* Cu3Se5W in P6_3/mmc, No. 194: r²SCAN+rVV10 magnetic moment 0.0 μ_B/atom
* SiVZr in I4/mmm, No. 139: r²SCAN magnetic moment 0.0 μ_B/atom